First-principles data

At the r2SCAN meta-GGA level, Na3PaTi2S6 (C2/m) shows a normalized first moment of the occupied S 3p projected density of states about the VBM of -3.84 eV.

At the r2SCAN meta-GGA level, Ba<sub>2</sub>Pt<sub>6</sub>AlSi (R-3m) shows an unscreened free-carrier plasma energy ħω_p of 3.17 eV, a minimum Drude plasma frequency over polarization directions of 1.59 eV, a first (lowest) plasmon energy of 19.77 eV, an α<sub>s</sub> (opaque sample) of 46 %, a visible transmittance T<sub>vis</sub> at a film thickness of 10 nm of 26 % and a bandwidth of hyperbolic dispersion of 0.00 eV.